* titanium trisulfide (P2_1/m): r²SCAN highest Γ-point phonon frequency including LO-TO splitting 573 cm-1
* WTe2 (Pmn21): RPBE (remark: it relaxed far from the starting structure; the same as without the splitting, since it is a metal in RPBE) highest Γ-point phonon frequency including LO-TO splitting 231 cm-1
* gadolinium orthoferrite (GdFeO3): RPBE highest Γ-point phonon frequency including LO-TO splitting 531 cm-1